Computed values

Calculations on CsCrBr₂Cl (#127) with r²SCAN+U+rVV10 yield a total spin moment of 0.00 μB/formula unit.

Calculations on NpIn₃ (#221) with r²SCAN yield a net moment of 0.00 μB/formula unit.

Calculations on Ra₃Ti₂O₇ (#42) with HSE06 yield a total spin moment of 0.00 μB/formula unit.

Calculations on GdCo₂SnGe (#107) with PBE (remark: another spin order may be lower) yield a magnetic moment per formula unit of 7.10 μB.

With r²SCAN+rVV10, we obtain for PbSnTe₂ (#166) a magnetic moment per formula unit of 0.00 μB.

Calculations on Zr₃Ni₃CuSn₃ (#156) with r²SCAN yield a net magnetic moment of 0.00 μB per formula unit.

Calculations on Be₄SiN₄ (#186) with r²SCAN yield a magnetic moment per formula unit of 0.00 μB.

With PBEsol, we obtain for L12 TiCo₃ (#221) a magnetic moment of 2.27 μB/formula unit.

With PBEsol, we obtain for W₃CoNi₄ (#123) (remark: another spin order may be lower) a magnetic moment of 2.31 μB/formula unit.

With r²SCAN, we obtain for NiRh5Zn2B2 (P4/mbm) a magnetic moment per formula unit of 1.47 μB.

With r²SCAN, we obtain for Mo₂SiO₅ (#141) a magnetic moment of 0.00 μB per formula unit.

Calculations on Rb₂SiBrF₅ (#107) with r²SCAN+rVV10 yield a magnetic moment of 0.00 μB per formula unit.

Calculations on BaCa₂Sb₂ (#139) with HSEsol yield a net magnetic moment of 0.00 μB/formula unit.

Calculations on HgIn2SnP4 (P-42m) with r²SCAN+rVV10 yield a total magnetization of 0.00 μB per formula unit.

Calculations on Li₂Mg₃Si₂ (#166) with r²SCAN+rVV10 yield a total magnetic moment of 0.00 μB/formula unit.

With HSE06, we obtain for NaAgGaAlO₄ (#7) a net moment per formula unit of 0.00 μB.

With PBEsol, we obtain for Ir₂MoGa (#139) (remark: the magnetic order is undecided) a magnetic moment per formula unit of 0.63 μB.

Calculations on Mo2ReB2 (P4/mbm) with r²SCAN yield a net magnetic moment of 0.00 μB per formula unit.

With r²SCAN, we obtain for HfTiB₄ (#191) a total spin moment of 0.00 μB/formula unit.

Calculations on RbScO₂ (#166) with PBE yield a magnetic moment of 0.00 μB per formula unit.

With r²SCAN, we obtain for ScCo2Sn (Fm-3m) (remark: other calculations of this phase find no net moment) a magnetic moment per formula unit of 1.17 μB.

With WC, we obtain for L10 NiFe (P4/mmm) a magnetic moment per formula unit of 3.25 μB.

Calculations on Cu11Au7Si2 (P4/mmm) with r²SCAN yield a net magnetic moment of 0.00 μB per formula unit.

Calculations on LuNiCd₅ (#12) with r²SCAN yield a magnetic moment of 0.00 μB per formula unit.